Calculated properties

[r²SCAN+rVV10] Se42Ge30Si28 glass (remark: a learned potential made the glass): average Born dynamical charge of germanium = 0.84 e, average Born dynamical charge of selenium = -1.62 e, average Born dynamical charge of silicon = 1.52 e